DFT results

| crystal | symmetry | theory | bulk elastic modulus [GPa] |
|---|---|---|---|
| Cu2AgIn | Imm2 | r2SCAN | 113 |
| SnPb₄Te₅ | R3̄m | r2SCAN+rVV10 | 45 |
| Sn₅Ag₃Ca₆ | Cm | r2SCAN | 46 |
| Be₂LiBO₄ | I4̄ | r2SCAN | 209 |
| Cu₆ScSi₂ | P4/mmm | r2SCAN | 140 |
| RhLaP | P2₁3 | r2SCAN | 117 |
| PtZr₂Ge₂ | C2/m | r2SCAN | 155 |
| GaZnPt | Pnma | r2SCAN+rVV10 | 145 |
| Zn₃Au₂Pd | P4/mmm | r2SCAN | 141 |
| SrSnAs₂O₈ | C2/m | r2SCAN | 62 |
| Rh₉Nb₂Sc | P4/mmm | r2SCAN | 244 |
| IrNiGe₂ | Pmn2₁ | r2SCAN | 170 |
| Ni₃Y₂Si | P6₃/mmc | r2SCAN | 126 |
| In3GaTe2Se2 | Cm | HSE06+D3(BJ) | 29 |
| AlPtW | P4/nmm | PBEsol | 215 |
| GaAlAg₂Se₄ | I4̄ | PET-MAD-S 1.6+D3(BJ) (machine-learned potential) | 56 |
| YAu4Zn2Al | R-3m | r2SCAN | 109 |
| Zn₂LaSb | P4/mmm | PBEsol | 61 |
| SnCoZnO₄ | Imma | r2SCAN+U | 163 |
| Si₅C₄Ge | I4̄m2 | PET-MAD-S 1.6 (machine-learned potential) | 182 |
| ZrP₂S₈ | P4̄n2 | r2SCAN+rVV10 | 18 |
| CuIrNi₆ | P4/mmm | r2SCAN | 221 |
| RbHf₄B₂BiSe₂ | P6₃/mmc | r2SCAN+rVV10 | 97 |
| Zn₂AuTa | Fm3̄m | HSE06 | 148 |
| Cu3MoAsSe3 | R3m | r2SCAN | 43 |
| Hf6MnZn5 | Immm | r2SCAN | 133 |
| La3Y4Ag | P4/mmm | r2SCAN | 38 |
| CoFeP | Pnma | r2SCAN | 192 |
| Au₄MgSr₂Si₃ | P4̄m2 | r2SCAN | 87 |
| Ge₂WF₈ | P1̄ | r2SCAN+U+rVV10 | 21 |
| Cd4Hg4Se7Te | Pmm2 | PET-OMat-S (machine-learned potential) | 41 |
| CuInO(PO4) | Pnma | r2SCAN | 144 |